With r2SCAN+rVV10, we obtain for C4H14Cl2N2O in C2/c a n(C 2p) per atom summed over filled states of 2.9, a barycentre of the filled part of the C 2p band referenced to the valence band edge E_v of -5.02 eV, a n(H 1s) per atom summed over filled states of 0.6, a barycentre of the filled part of the H 1s band referenced to the valence band edge E_v of -5.46 eV, a n(O 2p) per atom summed over filled states of 5.0 and a barycentre of the filled part of the O 2p band referenced to the valence band edge E_v of -3.07 eV.
With HSE06, we obtain for Ni4GeVO8 in I-4m2 a size of the largest magnetic moment inside any nickel atomic sphere of 1.70 μB, a size of the largest magnetic moment inside any vanadium atomic sphere of 0.74 μB and a size of the largest magnetic moment inside any oxygen atomic sphere of 0.10 μB.
Calculations on bismuth(III) oxide in P-3m1 with r2SCAN yield a formation energy per atom of -1.18 eV/atom. In experiments on Bi2O3 (P21/c), the formation enthalpy is -137.1 kcal/mol (291 K).
Calculations on LaBS3 in Pna2_1 with r2SCAN yield a G-modulus of 24.1 GPa, a Young's modulus of elasticity of 63.3 GPa, a ν of 0.31, a crystallographic density D_x of 3.84 g/cc, a hydrostatic bulk modulus of 54.2 GPa and a universal anisotropy index (5G_V/G_R + K_V/K_R − 6) of 1.2.
With r2SCAN, we obtain for Li2BeSiO4 in Pc (at 300 K) a κ_L ∥ a (within one 100 nm grain) of 15 W/(m K), a lattice thermal conductivity κ_L of an individual 100 nm crystallite along the b axis of 14 W/(m K) and a grain-interior phonon thermal conductivity parallel to c at 100 nm grain size of 15 W/(m K).
With an optimally tuned hybrid, we obtain for Mg3P2 in Ia-3 a calculated bandgap of 2.62 eV. Experimentally, it has a band gap of 1.6 eV (approximate value).
With r2SCAN, we obtain for LaLuNb2O8 in Cm (+2% biaxial strain in the (001) plane, other dimensions held) (remark: without LO-TO splitting) a highest-frequency Γ mode without LO–TO splitting of 859 cm^-1.
Calculations on Ga2Se2S in Cc (300 K) with r2SCAN yield an upper cut-off frequency enclosing 50% of the integrated spectral thermal conductivity κ(ω) of 41 cm^-1 and an upper cut-off frequency enclosing 90% of the integrated spectral thermal conductivity κ(ω) of 77 cm^-1.
With r2SCAN+rVV10, we obtain for RbGeSbS4 in P21/c a n(Rb 4p) per atom summed over filled states of 6.0, a barycentre of the filled part of the Rb 4p band referenced to the valence band edge E_v of -10.19 eV, a n(Ge 4s) per atom summed over filled states of 1.2, a barycentre of the filled part of the Ge 4s band referenced to the valence band edge E_v of -10.02 eV, a n(Ge 4p) per atom summed over filled states of 2.2 and a n(Sb 5s) per atom summed over filled states of 1.9.
Calculations on Ba2Eu2BiAsO in I4mm with r2SCAN+rVV10 yield a ρλ along the worst axis of 502 ×10⁻¹⁶ Ω m² and a spin polarisation of the current of -57 %.
Calculations on Ti4SnC2Sb in P-6m2 with r2SCAN yield a plasma energy ħω_p of 4.44 eV, a r.m.s. Fermi speed of 4.65 ×10⁵ m/s, a product of resistivity and mean free path of 12.0 ×10⁻¹⁶ Ω m², a minimum plasma frequency of 2.57 eV, a maximum plasma energy ħω_p of 5.12 eV and a ρλ along the most favorable axis of 9.06 ×10⁻¹⁶ Ω m².
Calculations on CuTi4N2S in P-6m2 with r2SCAN yield an imaginary part of the dielectric constant due to interband transitions at 0.5 eV of 52, an imaginary part of the dielectric constant due to interband transitions at 0.75 eV of 66, an imaginary part of the dielectric constant due to interband transitions at 1 eV of 53, an imaginary part of the dielectric constant due to interband transitions at 1.25 eV of 34, an imaginary part of the dielectric constant due to interband transitions at 1.5 eV of 21 and an imaginary part of the dielectric constant due to interband transitions at 2 eV of 18.
With r2SCAN+U, we obtain for Co2AlO4 in Imma (600 K) a frequency below which phonons contribute 50% of κ_L in 100 nm grains of 133 cm^-1 and a frequency below which phonons contribute 90% of κ_L in 100 nm grains of 347 cm^-1.
With r2SCAN, we obtain for ZnMnCr4S8 in F-43m a Zn root mean square displacement (1D RMSD) at 298 K of 0.090 Å, a Mn root mean square displacement (1D RMSD) at 298 K of 0.086 Å, a Cr root mean square displacement (1D RMSD) at 298 K of 0.074 Å and a S root mean square displacement (1D RMSD) at 298 K of 0.079 Å.
With r2SCAN, we obtain for NaCl-type dysprosium arsenide (remark: metallic, and in good metals electrons carry most of the heat) an electronic thermal conductivity κ_e at 300 K estimated using the Wiedemann-Franz law of 25 W/(m K), a K/G of 1.41, a longitudinal speed of sound of 4.50 km/s, a shear wave velocity of 2.72 km/s, an average sound velocity of 3.00 km/s, a Debye temp. of 308 K and a κ_ph,min of 0.66 W/(m K).
Calculations on Ca3Al3N5 in P-1 with r2SCAN yield an rms vibrational amplitude of N in the a direction at 298 K of 0.076 Å, a N rms displacement from equilibrium along b, ⟨u_b²⟩^(1/2), at 298 K of 0.083 Å and a N c-axis RMS displacement at 298 K of 0.078 Å.
With r2SCAN, we obtain for KPrF4 in Pnma (at 300 K) a cubic-to-harmonic force ratio in percent at classical thermal displacements of 20, a percent of heat-carrying phonon scattering due to four-phonon processes of 7 and a coherence contribution to lattice thermal conductivity in percent of 13.
Calculations on AcFeN3 in C2/m with r2SCAN yield an energy offset ΔE to the next same-spin valence band of 0.01 eV.
With HSE06 with spin–orbit coupling, we obtain for electrons in Ba2MgAs2 in Cmc2_1 a 300 K Seebeck coefficient when doped to 1e+18 carriers per cubic centimeter of -408 μV K⁻¹, a 300 K Seebeck coefficient when doped to 1e+19 carriers per cubic centimeter of -218 μV K⁻¹, a 300 K Seebeck coefficient when doped to 1e+20 carriers per cubic centimeter of -80 μV K⁻¹ and a 300 K Seebeck coefficient when doped to 1e+21 carriers per cubic centimeter of -31 μV K⁻¹.
Calculations on Ba2Ir2GaSn3 in Cm with r2SCAN yield a n(Ga 4p) per atom summed over filled states of 2.3, an occupied Ga 4p band centre relative to E_F of -2.99 eV, a n(Sn 5s) per atom summed over filled states of 1.5, an occupied Sn 5s band centre relative to E_F of -7.38 eV, a n(Sn 5p) per atom summed over filled states of 2.9 and an occupied Sn 5p band centre relative to E_F of -2.89 eV.
Calculations on AuCuAl in Ama2 with PET-MAD-S 1.6 (machine-learned potential) yield a formation energy per atom of -0.28 eV/atom.
Calculations on melt-quenched amorphous tin-arsenic-antimony-selenium (15 at.% Sn, 50 at.% As, 5 at.% Sb and 30 at.% Se) with r2SCAN+rVV10 (remark: a learned potential made the glass; this method failed its lab check; its conductivities tend to be low) yield a κ at 300 K in the Allen-Feldman model of 0.175 W/(m K) and a thermal diffusivity at 300 K of 0.120 mm²/s.
Calculations on a (0001) slab of TeSe2 in R-3m (terminated by Se over Te, from the bulk band edges) with r2SCAN+rVV10 yield a surface ionization energy of 5.56 eV.
Calculations on VWMo6 in Cmmm with r2SCAN yield a density of states at the Fermi level with spin-orbit coupling of 0.47 per eV per atom.